Simulation summary

formula	symmetry	case	theory	remark	result
Sn2GeSi	Pmm2	-	DFT (PBEsol)	-	lowest optical phonon frequency at Γ (imaginary shown as negative) 48.53 1/cm
MgZrRh2 intermetallic	Fm-3m	-	r2SCAN meta-GGA	-	shear modulus 70.7 GPa; elastic modulus (E) 185 GPa; Poisson ratio 0.31; density ρ 8.27 g/cm3; incompressibility K 163 GPa; universal anisotropy index A^U 0.01
Fd-3m ZnGa2O4(110) on P-4m2 AlInP2(112) [zincblende (110)]	-	-	r2SCAN+rVV10 with HSE06 band edges	-	VBO (ZnGa2O4 − AlInP2) -2.63 eV; CBO (ZnGa2O4 − AlInP2) -0.40 eV
B4 Ge1 O14 Si1 Sr4	P1	-	r2SCAN meta-GGA	-	mean atomic volume 12.0 Å3/atom
Ba2IrInN (barium iridium indium nitride)	P4/mmm	-	r2SCAN+rVV10	-	Ba-site V_zz -17.6 ×10²¹ V/m²; EFG asymmetry (Ba) 0.31; Ba quadrupolar coupling constant C_Q (absolute value) 100 MHz; maximum barium nuclear quadrupole resonance (NQR) frequency 50.9 MHz
ScInTe3 (scandium indium telluride)	Cmc21	-	r2SCAN+rVV10	-	per-axis rms displacement of Sc atoms from equilibrium at 298 K 0.118 Å; per-axis rms displacement of In atoms from equilibrium at 298 K 0.136 Å; per-axis rms displacement of Te atoms from equilibrium at 298 K 0.122 Å
CsRb2Au3Sb2 (cesium rubidium gold antimonide)	R-3m	-	r2SCAN+rVV10	-	mean onsite force constant of the cesium atoms 18 N/m; mean onsite force constant of the rubidium atoms 30 N/m; mean onsite force constant of the gold atoms 72 N/m; mean onsite force constant of the antimony atoms 121 N/m
3C-SiC(100)/Ni5Ga3 interface	-	-	r2SCAN meta-GGA	-	interfacial energy per unit area (γ_int) 1.46 J/m^2
ZnSnSb2	I-42d	-	r2SCAN+rVV10	-	shear modulus 27 GPa; elastic modulus (E) 69 GPa
DyNiAl2 intermetallic	Cmcm	-	r2SCAN meta-GGA	4f moments left out	net magnetization 0.00 Bohr magnetons per atom
YVO3 (yttrium vanadium oxide)	P63cm	-	r2SCAN+U	-	average Bader charge of Y 2.23 e; average Bader charge of V 1.92 e; average Bader charge of O -1.38 e
YSbS3	P21/m	electrons	r2SCAN with spin–orbit coupling	The undoped crystal's own electrons and holes change the coefficient by 10 μV/K or more up to 10¹⁸ per cm³ at 900 K, and the second set's often at heavier doping and lower temperature too. Those values hang on the gap, and on giving electrons and holes the same relaxation time. r2SCAN usually makes a gap too narrow. HSE06 gives these bands a gap of 1.36 eV	S at carrier concentration 1e+18 cm⁻³ and T = 600 K -647 uV/K; S at carrier concentration 1e+19 cm⁻³ and T = 600 K -448 uV/K; S at carrier concentration 1e+20 cm⁻³ and T = 600 K -250 uV/K; S at carrier concentration 1e+21 cm⁻³ and T = 600 K -58 uV/K